Crystal	Space group	Theory	Result
monoclinic Cs2Mg(SCN)4·2H2O	C2/c	r2SCAN+rVV10	effective electron mass at 7° to the a* axis 1.1 m_e; effective electron mass in the b direction 1.5 m_e; effective electron mass at 7° to the c direction 12 m_e
tetragonal Rb4V3F10 (rubidium vanadium fluoride)	I4/mmm	r2SCAN+U	effective mass of electrons in the (001) plane 0.54 m_e; electron effective mass along c 1.2 m_e